Calculated properties

formula, symmetry, method, result
intermetallic W₃Nb₃Pt₂, "Pmm2, #25", r2SCAN+SOC, unit cell volume (8 atoms) 131.4 Å³
HfCoAl5, P4/mmm, r2SCAN, cell volume V 110.3 Å³; number of atoms in the cell 7